Crystal & Symmetry & Case & Theory & Remark & Average electron effective mass [m₀] \\
\hline
Ca$_{2}$HgF$_{6}$ & Immm, no. 71 & - & AM05 & - & 0.70 \\
Rb₂KBiF₆ & Fm-3m, No. 225 & - & r²SCAN & - & 3.50 \\
NaCdInCl6 & P312 & - & GGA-PBEsol & - & 0.45 \\
RbKCdH4 & Cmcm & - & r²SCAN & - & 0.56 \\
AgCd$_{2}$AlTe$_{4}$ & I$\bar{4}$2m, no. 121 & - & r²SCAN+rVV10 & - & 0.13 \\
SrWN$_{3}$ & P1, no. 1 & - & r²SCAN & - & 1.40 \\
Ag$_{3}$VO$_{4}$ & Pmn2$_{1}$, no. 31 & - & r²SCAN & - & 1.10 \\
Fr$_{3}$Rb$_{2}$Br$_{5}$ & C2/m, no. 12 & - & r²SCAN+rVV10 & - & 0.36 \\
YTaO$_{4}$ & P$\bar{4}$m2, no. 115 & - & WC & doubtful & 0.67 \\
Rb$_{2}$BiF$_{7}$ & C2/c, no. 15 & - & r²SCAN & - & 1.40 \\
InSe & - & free-standing 2D crystal, -0.8% uniaxial strain along the shortest lattice vector & GLLB-SC & - & 0.20 \\
MnI2·2H2O & C2/m & - & r²SCAN+U+rVV10 & - & 2.10 \\
Al$_{2}$Si$_{2}$S$_{5}$O & Cm, no. 8 & - & GGA-PBEsol & doubtful & 0.59 \\
AgBi$_{2}$RhO$_{6}$ & R3, no. 146 & - & r²SCAN & - & 0.81 \\
KCd4SbP2 & R-3m & - & r²SCAN+rVV10 & - & 0.12 \\
HgMnBr3 & C2/m & - & r²SCAN+U+rVV10 & - & 1.40 \\